Q: What does r²SCAN+U give for double perovskite MnNiO6Tb2?
A: The cell volume (Z = 2) is 218.0 Å³ and the volume per atom is 10.90 Å³.

Q: What does r2SCAN give for AgCo2Hf2 in P4/mbm?
A: The cell volume (Z = 2) is 162.2 Å³.

Task: estimate the vdW-DF2 result for WZrMo2S8 in P-6m2.
Answer: cell volume 253.3 Å³ and number of formula units Z 1

Task: estimate the r²SCANh result for F3Na3O3W in R3.
Answer: cell volume (hexagonal axes, 30 atoms) 392.0 Å³ and volume per atom 13.07 Å³

Task: estimate the HISS+SOC result for AgCdCuS2SiTe2 in C2.
Answer: cell volume (16 atoms) 398.7 Å³

Q: What does r2SCAN give for SrNbO3 in I4/mcm?
A: The cell volume (20 atoms) is 262.0 Å³.

Task: estimate the optB88-vdW result for MnP-type NiSi in Pnma.
Answer: cell volume (8 atoms) 99.68 Å³

Q: What does r²SCAN+U+rVV10 give for Br6MnNa2 in P21/c?
A: The cell volume is 473.6 Å³ and the number of formula units Z is 2.